DFT results

formula & symmetry & functional & density of states at the Fermi energy [per eV per atom] \\
\hline
orthorhombic V$_{6}$Cr$_{5}$Fe & Immm & r2SCAN meta-GGA & 0.74 \\